DFT results

formula  symmetry  case  theory  remark  magnetic moment [μ_B/atom]
Eu5Li2O8  C2/m, no. 12  -  r²SCAN  -  2.07
SrMg15B144N16  R3m  -  r²SCAN  -  0.00
CdNi7  Fm-3m, no. 225  -  r²SCAN  doubtful  0.54
BiLa4NSi  Cmcm, no. 63  -  r2SCAN+rVV10  -  0.18
HfFe4Al8  I4/mmm  -  TASK  -  0.56
BiO6PtTi  C2, no. 5  -  r2SCAN+rVV10  -  0.00
SmAsO4  I41/a  +1.6% biaxial strain in the (001) plane, other dimensions held  PBEsol  -  0.83
Al2CTi6  Fm-3m, no. 225  -  r²SCAN  -  0.26